W [Im-3m] was studied in PBE, where its unit-cell volume equals 32.24 Å³ and its number of atoms in the cell equals 2.
Within r2SCAN, As1 In4 N2 P1 [Pmm2] is found to have a unit-cell volume (8 atoms) of 166.1 Å³.
Within PBEsol, O6 Pb2 V1 Y1 [Amm2] is found to have a unit-cell volume of 305.0 Å³ and a number of formula units Z of 2.
Within r²SCAN+SOC, C1 N2 Nb1 Ta2 [Pm] is found to have a unit-cell volume of 69.97 Å³, a number of formula units Z of 1 and a volume per atom of 11.66 Å³.
Within SevenNet-0 (machine-learned potential), Hg1 Mn1 Se1 Te1 [P3m1] (remark: not the ground state) is found to have a unit-cell volume of 126.1 Å³ and a number of atoms in the cell of 4.
Within PBEsol, Au1 Ir1 Zr2 [Pmc21] is found to have a unit-cell volume (Z = 2) of 151.5 Å³.
Within PBE+U, Mn6 O16 Sr4 W1 [I-4m2] is found to have a unit-cell volume of 925.0 Å³, a number of formula units Z of 2 and a volume per atom of 17.13 Å³.
As1 Ga3 N1 P1 [P3m1] was studied in PBEsol, where its unit-cell volume (6 atoms) equals 107.3 Å³ and its volume per atom equals 17.88 Å³.
ordered Mg0.5Zn0.5SiN2 [P21] was studied in r2SCAN, where its unit-cell volume equals 166.9 Å³ and its number of atoms in the cell equals 16.
Al1 Co2 Sc1 [Fm-3m] was studied in r2SCAN, where its unit-cell volume (Z = 4) equals 207.9 Å³.
ZnSeO3 (zinc selenite) [R-3] was studied in r²SCAN+rVV10, where its unit-cell volume (hexagonal axes) equals 390.3 Å³ and its number of atoms in the cell equals 30.
ordered YOBr0.75Cl0.25 [I4mm] was studied in PBE, where its unit-cell volume equals 537.2 Å³ and its number of atoms in the cell equals 24.
Within r²SCAN+D3(BJ)-ATM, Bi4 Mg1 O8 [P-1] is found to have a unit-cell volume of 195.7 Å³, a number of atoms in the cell of 13 and a volume per atom of 15.05 Å³.
Ca1 La1 Sn6 [P4/mmm] was studied in PBEsol, where its unit-cell volume (8 atoms) equals 208.9 Å³.
Within EAM (force field), Co2 Ni4 Pt1 [Imm2] is found to have a unit-cell volume of 159.3 Å³ and a number of formula units Z of 2.
Co4 Sc3 V1 [P4/mmm] was studied in SevenNet-0 (machine-learned potential), where its unit-cell volume (Z = 1) equals 114.6 Å³ and its volume per atom equals 14.33 Å³.
Within PET-OMat-S (machine-learned potential), Ga2 Hf2 La1 [I4/mmm] is found to have a unit-cell volume (10 atoms) of 234.2 Å³.
Au1 Bi2 Zr6 [P-62m] was studied in SevenNet-0 (machine-learned potential), where its unit-cell volume (Z = 1) equals 211.0 Å³.
MgTa2Mn [P4/mmm] was studied in r2SCAN, where its unit-cell volume (Z = 1) equals 70.40 Å³.
PtNbMoS6 [P3m1] was studied in r²SCAN+rVV10, where its unit-cell volume (Z = 1) equals 170.5 Å³.
Cd2Hg4STe5 [P3m1] was studied in PET-MAD-S 1.6 (machine-learned potential), where its unit-cell volume equals 405.7 Å³, its number of atoms in the cell equals 12 and its volume per atom equals 33.81 Å³.
Ir1 Pt1 Ti1 [P63/mmc] was studied in PBEsol, where its unit-cell volume equals 88.16 Å³ and its number of atoms in the cell equals 6.
ordered InP0.8As0.2 [I-4] was studied in PET-OMAD-S+D3(BJ) (machine-learned potential), where its unit-cell volume equals 503.9 Å³ and its number of atoms in the cell equals 20.
As3 Mo1 V4 [I4/mcm] was studied in PBE, where its unit-cell volume equals 457.0 Å³, its number of formula units Z equals 4 and its volume per atom equals 14.28 Å³.
Ga1 K6 Na3 Sb4 [P63/mmc] was studied in r²SCAN+rVV10, where its unit-cell volume equals 921.2 Å³ and its number of formula units Z equals 2.
Cl6 Cu1 Fr1 [P-1] was studied in r²SCAN+rVV10, where its unit-cell volume (8 atoms) equals 237.9 Å³ and its volume per atom equals 29.74 Å³.
B12 La1 Pb1 [P4/mmm] was studied in MACE-MPA-0 (machine-learned potential), where its unit-cell volume equals 147.6 Å³ and its number of atoms in the cell equals 14.
In1 O6 Y3 [R-3] was studied in PBE0, where its unit-cell volume (hexagonal axes) equals 863.4 Å³ and its number of atoms in the cell equals 60.
Ba4SrGaAl5 [P-6m2] was studied in r2SCAN, where its unit-cell volume equals 344.9 Å³, its number of formula units Z equals 1 and its volume per atom equals 31.35 Å³.
Within r²SCAN+rVV10, Cr1 Nb2 Se4 Te2 [P1] is found to have a unit-cell volume of 424.3 Å³ and a number of formula units Z of 2.
Pb2 Zr1 [P21/m] was studied in PBEsol, where its unit-cell volume (Z = 2) equals 147.9 Å³.
L10 PdNi [P4/mmm] was studied in MEAM (force field), where its unit-cell volume (Z = 1) equals 26.24 Å³.